crystal  symmetry  functional  magnetic-ion PDOS normalized to the total DOS at the poorer DMFT gap edge (0 when the gap is absent or determined by a wide band) [%]  mean long-time local moment on cobalt in dynamical mean-field theory [μB]
orthorhombic La2CoO4  Cmce  PBEsol+DMFT at 600 K  0.0  2.8